{"formula": "MgCd3STe3", "sg": "Amm2", "xc": "r2SCAN", "volume of the unit cell [Å³]": 514.9, "number of formula units Z": 2}
{"formula": "HgMoO4", "sg": "P2/c", "xc": "LDA", "volume of the unit cell (Z = 2) [Å³]": 148.2}